First-principles data

1. Ti₅ON₄ (Immm, No. 71): DFT (r2SCAN) electric field gradient V_zz at O -0.10 ×10²¹ V/m², η of the EFG at O 0.06, size of the O NMR quadrupolar coupling C_Q 0.063 MHz, highest-frequency O NQR line 0.019 MHz
2. PuSeS (P2₁/c, No. 14): DFT (r2SCAN) Pu 6d projected DOS at the Fermi level (states/eV per Pu atom) 0.097, Pu 5f projected DOS at the Fermi level (states/eV per Pu atom) 1.57, Se 4p projected DOS at the Fermi level (states/eV per Se atom) 0.18, S 3p projected DOS at the Fermi level (states/eV per S atom) 0.029
3. AlGa₂Ir₂NiZr₃ (Amm2, No. 38): DFT (r2SCAN) electric field gradient V_zz at Ni 3.06 ×10²¹ V/m², η of the EFG at Ni 0.41, size of the Ni NMR quadrupolar coupling C_Q 12.0 MHz, highest-frequency Ni NQR line 6.16 MHz, electric field gradient V_zz at Ga 2.87 ×10²¹ V/m², η of the EFG at Ga 0.96
4. ReCeB₄ (Pbam, No. 55), (211) face, terminated by 4 B over ReB₂: DFT (r2SCAN) scalar surface stress ½ Tr f (positive if tensile) 2.9 N/m
5. AlAg₆Mg₅ (C2/m, No. 12), gallium replacing magnesium (site 3 of 3), substitution level 1/10: hybrid DFT (HSE06) (remark: doubtful: it includes the strain energy of another functional's geometry) substitution energy E_sub 0.41 eV
6. SnMgCu₂Te₄ (I4̄2m, No. 121), temperature: 900, bands: hse06, carriers: electrons, doping: 19: phonons at Γ and the response to a field (r2SCAN+rVV10) static dielectric constant used in AMSET 13.5, ħω_po 24 meV
7. Ga₂Sr₃Ge₄ (C2/m, No. 12): DFT (r2SCAN) unscreened plasma frequency 1.10 eV, square root of the mean-square Fermi velocity 4.04 ×10⁵ m/s, interconnect figure of merit ρλ 181 ×10⁻¹⁶ Ω m², minimum plasma energy ħω_p 0.68 eV, largest principal plasma frequency 1.43 eV, ρλ product along the best axis 119 ×10⁻¹⁶ Ω m²
8. Zn₉Pt₂Sr₃ (Immm, No. 71): DFT (r2SCAN) average Bader volume of Sr 18.4 Å3, average Bader volume of Pt 25.5 Å3, average Bader volume of Zn 18.7 Å3
9. AuTe₂S (P1̄, No. 2), at 300 kelvin: r2SCAN+rVV10 median speed of heat-carrying phonons along the lowest-κ direction 0.62 km s⁻¹, median relaxation time of heat-carrying phonons along the lowest-κ direction 9.1 ps
10. Pnma TiSi(210) on P42/nmc HgI2(001): r2SCAN+rVV10 minimum atom–atom distance between film and substrate 2.66 Å, dipole potential step across the interface -0.50 eV
11. orthorhombic barium disilicide: HSE06+SOC S (undoped, τ ∝ 1/DOS, 600 K) 352 μV/K, S (undoped, τ ∝ 1/DOS, 900 K) 214 μV/K
12. NiRh₄ (I4/mmm, No. 139), (101) face, 7.9 Å thick film: HSE12s calculated energy gap 0.00 eV
13. Ca2MnHfO6 (P21/c): r2SCAN+U ⟨q_Bader⟩(Ca) 1.60 e, ⟨q_Bader⟩(Mn) 2.05 e, ⟨q_Bader⟩(Hf) 2.65 e, ⟨q_Bader⟩(O) -1.32 e
14. ThLiCsF₆ (P312, No. 149): DFT (r2SCAN) energy spacing of the two uppermost valence bands 0.05 eV
15. SnMn₃O₆ (Pc, No. 7): r2SCAN+U Mn–O nearest-neighbor distance 1.87 Å, Sn–O nearest-neighbor distance 2.02 Å
16. Sn₂KBr₅ (I4/mcm, No. 140), (102) face, terminated by Sn over Br: r2SCAN+rVV10 outward relaxation of surface Sn atoms relative to the slab center -0.49 Å